{"formula": "ScAu2In", "sg": "Fm-3m", "xc": "r²SCAN", "stiffness coefficient c11 [GPa]": 126, "stiffness coefficient c12 [GPa]": 112, "stiffness coefficient c44 [GPa]": 54.8}
{"formula": "InGa₂F₉", "sg": "#150", "case": "at 300 K", "xc": "r²SCAN", "lattice thermal conductivity (kL) [W/mK]": 4.0, "lattice contribution to thermal conductivity in the isotopically pure limit [W/mK]": 4.0, "phonon thermal conductivity for a grain size of 100 nm [W/mK]": 3.1, "thermal diffusivity α (lattice only) [mm²/s]": 1.5, "volumetric specific heat at constant volume [MJ/(m³ K)]": 2.70, "heat-capacity-weighted anharmonic linewidth-to-frequency ratio in percent": 2.9}